Calculated properties

Crystal, Space group, Method, Real part of the dielectric function at 633 nm, Imaginary part of the dielectric function at 633 nm
YLaSr2S4, "P2/m, monoclinic", r2SCAN+rVV10, 0.10, 1.3